Simulation summary

PBE gives CoB [#141] a ρ of 7.41 g/cm³, an energy above the convex hull of competing phases of 42 meV per atom, an E_coh of 5.99 eV atom⁻¹ and a Fermi-level density of states of 0.72 per eV per atom. In experiments on CoB (orthorhombic, Pnma), the density is 7.25 g/cm³.